Computed values

TiSnO4 [I41md] | rigid-ion Morse (force field) | highest phonon frequency at q = 0 for the cell used in the calculation 896.3 cm^-1 | energy of mixing ΔE_mix (reference states: SnO2 and TiO2, both in space group P42/mnm) 10.70 meV atom⁻¹
Cu3SrBaO5 [Amm2, orthorhombic] | SevenNet-0 (machine-learned potential) | highest phonon frequency at q = 0 for the cell used in the calculation 542.5 cm^-1 | energy of mixing ΔE_mix (reference states: Sr2Cu3O5 and Ba2Cu3O5, both in space group Cmmm) 13.19 meV atom⁻¹